Formula	System	Method	Remark	Result
amorphous O-In-Ga-Zn (14.3 at.% In, 14.3 at.% Ga and 14.3 at.% Zn, balance O)	Ni interstitial, mean over sites	hybrid DFT (HSE06)	this method missed its lab check; a learned potential made the glass; often inside a band	E_t − E_V, vertical transition +2 → +3 -0.57 eV; vertical transition level (+2 → +3), depth below the conduction band minimum 3.22 eV
amorphous O-Al (40 at.% Al, balance O)	C-for-O substitution, mean over sites	hybrid DFT (HSE06)	this method missed its lab check; a learned potential made the glass	E_t − E_V, vertical transition +2 → +1 4.46 eV; vertical transition level (+2 → +1), depth below the conduction band minimum 0.96 eV; E_t − E_V, vertical transition +1 → +2 0.93 eV; vertical transition level (+1 → +2), depth below the conduction band minimum 4.53 eV; E_t − E_V, vertical transition -1 → 0 1.33 eV; vertical transition level (-1 → 0), depth below the conduction band minimum 4.13 eV
amorphous Al-N (50 at.% N, balance Al)	Fe-for-Al substitution, mean over sites	hybrid DFT (HSE06)	this method missed its lab check in oxides; a learned potential made the glass; only 2 of 6 sites gave a value	E_t − E_V, vertical transition -1 → -2 4.26 eV; vertical transition level (-1 → -2), depth below the conduction band minimum -0.74 eV
amorphous TiO2	Ru on Ti's site, mean over sites	hybrid DFT (HSE06)	this method missed its lab check; a learned potential made the glass	E_t − E_V, vertical transition +1 → +2 0.25 eV; vertical transition level (+1 → +2), depth below the conduction band minimum 3.99 eV; E_t − E_V, vertical transition +1 → 0 2.93 eV; vertical transition level (+1 → 0), depth below the conduction band minimum 1.31 eV
amorphous O-Ta (28.6 at.% Ta, balance O)	Br interstitial, mean over sites	hybrid DFT (HSE06)	this method missed its lab check; a learned potential made the glass	E_t − E_V, vertical transition 0 → +1 0.62 eV; vertical transition level (0 → +1), depth below the conduction band minimum 4.29 eV; E_t − E_V, vertical transition 0 → -1 3.77 eV; vertical transition level (0 → -1), depth below the conduction band minimum 1.12 eV; E_t − E_V, vertical transition -1 → 0 0.56 eV; vertical transition level (-1 → 0), depth below the conduction band minimum 4.32 eV
amorphous O-Zr-Si (16.7 at.% Zr and 16.7 at.% Si, balance O)	vanadium-for-Zr substitution, mean over sites	hybrid DFT (HSE06)	this method missed its lab check; a learned potential made the glass	E_t − E_V, vertical transition +1 → 0 3.35 eV; vertical transition level (+1 → 0), depth below the conduction band minimum 2.22 eV; E_t − E_V, vertical transition 0 → +1 0.60 eV; vertical transition level (0 → +1), depth below the conduction band minimum 4.96 eV; E_t − E_V, vertical transition 0 → -1 4.68 eV; vertical transition level (0 → -1), depth below the conduction band minimum 0.88 eV
amorphous O-Ge (33.3 at.% Ge, balance O)	Gd-for-Ge substitution, mean over sites	hybrid DFT (HSE06)	this method missed its lab check; a learned potential made the glass	E_t − E_V, vertical transition 0 → -1 4.22 eV; vertical transition level (0 → -1), depth below the conduction band minimum 1.00 eV; E_t − E_V, vertical transition -1 → 0 0.75 eV; vertical transition level (-1 → 0), depth below the conduction band minimum 4.48 eV
amorphous O-Nb (28.6 at.% Nb, balance O)	Pb-for-Nb substitution, mean over sites	hybrid DFT (HSE06)	this method missed its lab check; a learned potential made the glass	E_t − E_V, vertical transition -2 → -3 3.48 eV; vertical transition level (-2 → -3), depth below the conduction band minimum 0.85 eV; E_t − E_V, vertical transition -3 → -2 0.95 eV; vertical transition level (-3 → -2), depth below the conduction band minimum 3.38 eV